1. orthorhombic Co3Ta2 in Fdd2, orthorhombic: r²SCAN states at the Fermi level per eV per atom of its element (Ta 5d) 0.66, states at the Fermi level per eV per atom of its element (Co 3d) 0.88
2. monoclinic BiLa4Se2Si in P2/m, monoclinic: r²SCAN+rVV10 (remark: metallic, and in good metals electrons carry most of the heat) bulk over shear modulus 1.75, longitudinal sound speed 4.18 km/s, transverse sound speed 2.38 km/s, mean sound speed 2.64 km/s, Debye temperature 251 K, minimum lattice thermal conductivity 0.50 W/(m K)
3. amorphous Sn51Zn29Zr11In9 oxide: r²SCAN+rVV10 (remark: a learned potential made the glass) mean Born charge (In) 3.33 e, mean Born charge (O) -2.15 e, mean Born charge (Sn) 4.07 e, mean Born charge (Zn) 2.23 e, mean Born charge (Zr) 5.13 e
4. molybdenite (molybdenum(IV) sulfide) in P6_3/mmc, hexagonal, point defect Be_Mo: DD-RSH-CAM (remark: further charges may be stable) zero phonon line (electron capture at charge 0) 1.07 eV, relaxation energy (electron capture at charge 0) 0.03 eV, emission peak if radiative (electron capture at charge 0) 1.04 eV, emission width at 300 K (electron capture at charge 0) 0.09 eV
5. Fe3Pd in Fm-3m, double counting: fixed, kelvin: 600: r²SCAN+DMFT at 600 K with a fixed double counting, paramagnetic paramagnet's gap by DMFT 0.0 eV, paramagnet's largest lasting local moment along one axis by DMFT 2.48 μB, largest instantaneous local moment along one axis by DMFT 2.73 μB
6. monoclinic Ba2CaGa2P4 in C2/m, monoclinic: r²SCAN+rVV10 volume 24.7 Å³ per atom
7. Bi2Cu4S5 in R-3m: r²SCAN band centre from the Fermi level (filled shells, S 3p) -4.03 eV
8. Ba2ZnTeO6 in R-3m: r²SCAN mean electronic permittivity 3.95
9. hexagonal MoS2Se2W in P-6m2, hexagonal: r²SCAN+rVV10 mean Bader charge (W) 1.15 e, mean Bader charge (Mo) 1.33 e, mean Bader charge (Se) -0.56 e, mean Bader charge (S) -0.68 e
10. NaLaPb2O6 in P4/mmm: WC density of states within about 0.2 eV of the Fermi level 0.216 states/eV per atom
11. tetragonal zircon bismuth orthovanadate in I4_1/amd, tetragonal: PBEsol lowest optical phonon at the zone centre (negative if imaginary) 70.17 cm⁻¹, mean electronic relative permittivity 5.794, long-wavelength refractive index (mean over directions) 2.407, birefringence (extraordinary less ordinary index) 0.364; vs expt.: BiVO4 (phase not stated): refractive index = 2.45 (single crystal, at 670 nm, mean refractive index)
12. monoclinic GeMoO2 in C2/m, monoclinic: HSE06 lowest optical phonon at the zone centre (negative if imaginary) 82.35 cm⁻¹
13. rhombohedral CuInNiSr in R3m, rhombohedral: r²SCAN resistivity times mean free path along worst axis 30.6 ×10⁻¹⁶ Ω m²
14. B2 calcium telluride, (100) surface plane: r²SCAN+rVV10 surface energy 0.31 J/m²
15. orthorhombic Ac4PtSe3 in Cmmm, orthorhombic: r²SCAN+rVV10 calculated band gap 0.00 eV
16. ZrSnS3 in Pnma, S vacancy, site 4c at 0.27 0.25 0.22: HSE06 (remark: further charges may be stable) transition level above valence band (+2/+1) 0.95 eV, transition level below conduction band (+2/+1) 0.58 eV, transition level above valence band (+1/0) 1.08 eV, transition level below conduction band (+1/0) 0.44 eV